Computed values

According to MACE-MPA-0 (machine-learned potential), orthorhombic nickel monosilicide [Pnma, no. 62] has a cell volume V (8 atoms) of 96.63 Å³ and a volume per atom of 12.08 Å³.